When GeHf₂NiTe₅ [R3m] is calculated with r²SCAN+rVV10, the volume of the unit cell (hexagonal axes, 27 atoms) is 764.1 Å³. We ran TM on NbGaBr6 [R-3] and found that its volume of the unit cell (hexagonal axes) is 708.2 Å³ and its number of formula units Z is 3. When strontium zirconate [P4/mbm] is calculated with DFT-r2SCAN, the volume of the unit cell (Z = 2) is 139.6 Å³ and the volume per atom is 13.96 Å³. When KVO₃·H₂O [Pna2₁] is calculated with DFT-r2SCAN, the volume of the unit cell (32 atoms) is 398.7 Å³. We ran HISS on Li₂N₂Ti [P3̄m1] and found that its volume of the unit cell (5 atoms) is 42.78 Å³. When YTaO4 [P-4m2] is calculated with DFT-PBE, the volume of the unit cell (6 atoms) is 69.84 Å³. We ran DFT-PBE on cadmium sulfide [P6₃mc] and found that its volume of the unit cell (12 atoms) is 312.3 Å³. We ran MACE-MPA-0 (machine-learned potential) on MnNiS₂ [R3̄m] and found that its volume of the unit cell (hexagonal axes, 12 atoms) is 178.2 Å³. We ran rev-vdW-DF2 on tetradymite-type Sb2Te2Se [R-3m] and found that its volume of the unit cell (hexagonal axes, 15 atoms) is 463.6 Å³. When Cl₄Li₂V [Imma] is calculated with DFT-PBE, the volume of the unit cell is 567.6 Å³ and the number of formula units Z is 4. When orthorhombic silver chromate is calculated with DFT-PBEsol, the volume of the unit cell (28 atoms) is 373.8 Å³. When NiBi2 [C2/m] is calculated with DFT-r2SCAN, the volume of the unit cell (Z = 4) is 289.4 Å³ and the volume per atom is 24.12 Å³. When WC-type tantalum carbide [P6̄m2] is calculated with PET-OMat-S (machine-learned potential), the volume of the unit cell (Z = 1) is 23.22 Å³. When Tutton salt Cs₂Mg(SeO₄)₂·6H₂O is calculated with DFT-r2SCAN, the volume of the unit cell is 766.9 Å³, the number of atoms in the cell is 62 and the volume per atom is 12.37 Å³. We ran PET-OMAD-S (machine-learned potential) on KNaGe2As2 [P3m1] and found that its volume of the unit cell is 149.9 Å³, its number of atoms in the cell is 6 and its volume per atom is 24.99 Å³. When Fe₂HgPd₁₂Zn [I4/mmm] is calculated with DFT-PBEsol, the volume of the unit cell is 463.4 Å³, the number of atoms in the cell is 32 and the volume per atom is 14.48 Å³. When CuLaN₂Sr [P4/nmm] is calculated with DFT-r2SCAN, the volume of the unit cell is 177.8 Å³ and the number of formula units Z is 2. When BiGa₂Sb [I4̄2d] is calculated with DFT-r2SCAN, the volume of the unit cell (Z = 4) is 486.0 Å³ and the volume per atom is 30.38 Å³. When GaO₃Sc [C2/m] is calculated with SevenNet-0+D3(BJ) (machine-learned potential), the volume of the unit cell is 238.3 Å³ and the number of formula units Z is 4. When CdMgP₄Sn₂ [I4̄] is calculated with r²SCAN+D3(BJ)-ATM, the volume of the unit cell is 399.3 Å³ and the number of formula units Z is 2. When CaRhSn [P4/nmm] is calculated with DFT-r2SCAN, the volume of the unit cell is 139.3 Å³ and the number of formula units Z is 2. We ran HSE06+D3 on F₂I₂NaY [Pmma] and found that its volume of the unit cell is 266.6 Å³ and its number of formula units Z is 2. We ran RPBE+D3 on zincblende aluminum arsenide [F4̄3m] and found that its volume of the unit cell (Z = 4) is 185.8 Å³ and its volume per atom is 23.23 Å³. When AuC₄Rb [P6/mmm] is calculated with DFT-PBE, the volume of the unit cell (Z = 2) is 226.8 Å³ and the volume per atom is 18.90 Å³.